r2SCAN+D4 gives phosphorus tribromide (R3̄, rhombohedral) a volume of 33.9 Å³ per atom.
DFT (PBEsol) predicts that NbTiCN (P3m1, trigonal) has an elastic constant C13 of 171.5 GPa, an elastic constant C33 of 615.1 GPa, an elastic constant C44 of 140.7 GPa, a Drude plasma energy (mean over directions) of 4.098 eV, a Drude plasma energy (in the basal plane) of 4.124 eV and a Drude plasma energy (along c) of 4.046 eV.